First-principles data

Fe3Nb7B8 (P6/mmm) by DFT-r2SCAN => imaginary part of the interband dielectric function at 0.5 eV 61, imaginary part of the interband dielectric function at 0.75 eV 48, imaginary part of the interband dielectric function at 1 eV 43, imaginary part of the interband dielectric function at 1.25 eV 37, imaginary part of the interband dielectric function at 1.5 eV 33, imaginary part of the interband dielectric function at 2 eV 22
NbW4C5 (Amm2) by DFT-HSE06 => theoretical E_gap 0.00 eV
Pb3TeO4I2 (Amm2), (010) surface, 11.4 Å film by HISS+SOC => theoretical E_gap 2.77 eV
NiSr2As2 (C2/m) by DFT-r2SCAN => average interband ε₂ between 800 and 2500 nm 7.9